{"compound": "orthorhombic TaTeS₃", "space_group": "Ama2", "method": "TASK", "D(E) averaged from about 0.4 eV below to about 0.4 eV above EF [states/eV per atom]": 0.249}
{"compound": "Mg2Co3Ga", "space_group": "R-3m", "method": "DFT-r2SCAN", "incompressibility [GPa]": 117}
{"compound": "monoclinic RhSbAs", "space_group": "P2₁/c", "system": "tin incorporated on the arsenic sublattice (SnAs), at the chemical potential limit most favorable to the defect", "method": "r2SCAN with HSE06 band edges", "ΔEf(q = 0) with the Fermi energy at the VBM [eV]": 0.87, "ΔEf(q = -1) with the Fermi energy at the VBM [eV]": 0.88}
{"compound": "In2BN2P", "space_group": "Imm2", "method": "DFT-r2SCAN", "formation enthalpy [eV per atom]": -0.23}
{"compound": "LaHAt2", "space_group": "P63/mmc", "method": "rVV10", "incompressibility [GPa]": 26}
{"compound": "tetragonal Y₂Rh₃IrGe₄", "space_group": "P4̄m2", "method": "DFT-r2SCAN", "4d orbital population per Y atom (occupied states)": 2.0, "barycentre of the filled part of the Y 4d band referenced to the Fermi energy [eV]": -2.93, "4d orbital population per Rh atom (occupied states)": 8.4, "barycentre of the filled part of the Rh 4d band referenced to the Fermi energy [eV]": -3.21, "5d orbital population per Ir atom (occupied states)": 8.1, "barycentre of the filled part of the Ir 5d band referenced to the Fermi energy [eV]": -3.47}
{"compound": "CoNi2Al", "space_group": "P4/mmm", "method": "PBEsol+SOC", "magnetic moment per atom [μB/atom]": 0.44}
{"compound": "monoclinic Cs₂SrSn₂Se₄", "space_group": "C2/m", "method": "DFT-HSE06", "formation enthalpy [eV per atom]": -1.18}
{"compound": "monoclinic La₂Rh₃Ir₃B₄", "space_group": "P2/m", "method": "DFT-r2SCAN", "electric field gradient Vzz at La [×10²¹ V/m²]": 33.9, "ηQ(La)": 0.11, "unsigned quadrupole coupling constant (QCC) of La [MHz]": 169, "highest La NQR frequency [MHz]": 36.1}
{"compound": "orthorhombic HfZrPd₂", "space_group": "Amm2", "method": "DFT-r2SCAN", "average QTAIM charge of Hf [e]": 1.64, "average QTAIM charge of Zr [e]": 1.63, "average QTAIM charge of Pd [e]": -1.64}
{"compound": "tetragonal Au₅Ag₄Al(110) surface", "space_group": "P4/mmm", "system": "4.2-Å-thick slab", "method": "r2SCAN+rVV10", "work function [eV]": 4.75}
{"compound": "AlN", "system": "carbon–yttrium defect pair (CN–YAl)", "method": "PBE0", "remark": "C_N–Y_Al(+4) may not be converged; C_N(+4) may not be converged", "pairing energy for C_N•••• + Y_Al× -> (C_N-Y_Al)•••• (> 0 is attractive) [eV]": 1.38}
{"compound": "Ba3Sb2O6", "space_group": "P-1", "method": "DFT-r2SCAN", "energy above hull (E_hull) [meV atom⁻¹]": 0.0, "cohesive energy Ec [eV per atom]": 4.97, "volumetric mass density [g/cm^3]": 5.57, "formation energy E_f calculated with spin–orbit coupling (SOC) [eV per atom]": -2.394}
{"compound": "rhombohedral P₂TeSe₆", "space_group": "R3", "method": "HSE06 + SOC", "Seebeck coefficient along a at zero doping and T = 900 K [μV K⁻¹]": 387, "Seebeck coefficient Sc of the undoped material at 900 K [μV K⁻¹]": 130}
{"compound": "rhombohedral Be₃Ti₄N₆", "space_group": "R3m", "method": "DFT-PBEsol", "Allen–Dynes logarithmic average frequency [meV]": 37.6, "λL (clean limit) [nm]": 54, "clean-limit coherence length [nm]": 205, "relative spread of the superconducting gap Δk across the Fermi surface [%]": 41, "λep⟨(ħω)²⟩ [meV²]": 968}
{"compound": "orthorhombic NpZr₂F₁₁", "space_group": "Ibam", "method": "r2SCAN+U", "average QTAIM atomic volume of Np [Å^3]": 18.1, "average QTAIM atomic volume of Zr [Å^3]": 9.7, "average QTAIM atomic volume of F [Å^3]": 15.0}
{"compound": "tetragonal Hf₃Te₂", "space_group": "I4/mmm", "system": "evaluated at temperature T = 600 K", "method": "r2SCAN+rVV10", "median speed of heat-carrying phonons along the highest-κ direction [km s⁻¹]": 1.7, "median heat-carrier lifetime in the most thermally conductive direction [ps]": 7.5}
{"compound": "orthorhombic GdRu₂Al₁₀", "space_group": "Cmcm", "method": "DFT-r2SCAN", "Fermi-level density of states [per eV per atom]": 0.23}
{"compound": "trigonal GdCoTeO₆", "space_group": "P3̄1c", "method": "r2SCAN+U", "electron eff. mass (ab plane) [mₑ]": 4.7, "electron effective mass along [001] [mₑ]": 7.7}
{"compound": "CaHfCu4Al2", "space_group": "P-6m2", "method": "DFT-HSE06", "formation enthalpy [eV per atom]": -0.26}
{"compound": "Sc7N", "space_group": "Cmc21", "method": "DFT-r2SCAN", "formation enthalpy [eV per atom]": -0.50}
{"compound": "cubic Mn₃WN₄", "space_group": "P4̄3m", "method": "r2SCAN, by a search for non-collinear orders", "M_tot (noncollinear) [μB per formula unit]": 0.00}
{"compound": "LaRu2Ga2C", "space_group": "P4/mmm", "method": "DFT-PBEsol", "lowest zone-centre optic mode frequency (negative when imaginary) [cm⁻¹]": 117.8}
{"compound": "orthorhombic Rb₂TiVS₄", "space_group": "Fddd", "method": "r2SCAN+rVV10", "me* [mₑ]": 2.20}
{"compound": "monoclinic Li₃Cr₂US₆", "space_group": "C2/m", "method": "DFT-r2SCAN", "local magnetic moment on Cr [Bohr magnetons]": 3.07, "local magnetic moment on U [Bohr magnetons]": 2.16}
{"compound": "Sn (100) on CaTiO₃ (001) (orthorhombic perovskite type)", "method": "r2SCAN+rVV10 with HSE06 band edges", "barrier height ΦBn [eV]": 0.33}
{"compound": "ZrRu2Ge", "space_group": "Fm-3m", "method": "PET-OMAD-S (machine-learned potential)", "aggregate compressional wave velocity VP [km s⁻¹]": 5.879, "polycrystalline shear wave velocity [km s⁻¹]": 3.180, "θD^el [K]": 428.8}
{"compound": "hexagonal Sc₃Hf₂Sb₃", "space_group": "P6₃/mcm", "method": "DFT-r2SCAN", "total DOS at the Fermi energy calculated with SOC [per eV per atom]": 0.50}
{"compound": "rhombohedral ZnPtF₆", "space_group": "R3̄", "method": "DFT-r2SCAN", "root-mean-square displacement of Zn along one axis at 298 K [Å]": 0.095, "root-mean-square displacement of Pt along one axis at 298 K [Å]": 0.082, "root-mean-square displacement of F along one axis at 298 K [Å]": 0.115}
{"compound": "γ-Ge3N4", "space_group": "Fd-3m", "system": "-2.4% biaxial strain in the (110) plane", "method": "BLYP+D3(BJ)", "volume [A^3/atom]": 10.1}
{"compound": "tetragonal Ti₂PtAu", "space_group": "P4/mmm", "method": "DFT-r2SCAN", "paramagnetic Curie temperature θp [K]": 317}
{"compound": "Sc3Mn2Pd", "space_group": "P4/mmm", "method": "MACE-MPA-0 (machine-learned potential)", "arithmetic mean of the Voigt and Reuss shear moduli [GPa]": 33.18, "Hill Young's modulus EH [GPa]": 85.57, "elastic constant C11 [GPa]": 98.52, "elastic constant C12 [GPa]": 50.84, "elastic constant C13 [GPa]": 56.10, "elastic constant C33 [GPa]": 87.46}